DFT results

| compound | space group | method | width of hyperbolic range [eV] | mean interband ε2 from 800 to 2500 nm |
|---|---|---|---|---|
| TiNb₃ | P4/mmm | r²SCAN | 0.00 | 44 |
| Ho₄Ni₁₃C₄ | Cmmm | r²SCAN | 0.00 | 38 |
| YAu₂Al | P6₃/mmc | r²SCAN | 0.00 | 35 |
| Sr₂Au₂Ga | C2/m | r²SCAN | 0.00 | 33 |